| Crystal | Space group | Functional | Result |
|---|---|---|---|
| O2Sb2Te | I4/mmm, #139 | r²SCAN+rVV10 | cell volume per atom 18.4 Å3/atom |
| Ag5S4Y | Immm, #71 | r²SCAN shifted to the HSE06 gap | calculated absorption onset relative to the band gap 0.25 eV; E_onset (direct absorption, α = 10/μm) 2.66 eV; direct absorption coefficient at 589 nm 6.4 per μm; photovoltaic efficiency limit of a 0.5 μm film from direct optical transitions 23.9 % |